| Formula | Space group | Method | Remark | Magnetic moment [μB per formula unit] |
|---|---|---|---|---|
| AlGe2N3 | P3m1 | r2SCAN meta-GGA | - | 0.00 |
| GaAsHI | Pmn2₁, no. 31 | HSE06+D3 | - | 0.00 |
| NiCoFe | P3m1, no. 156 | DFT (PBE) | another spin order may be lower | 4.73 |
| Zr3GeTe3 | I4132 | r2SCAN+rVV10 | - | 0.00 |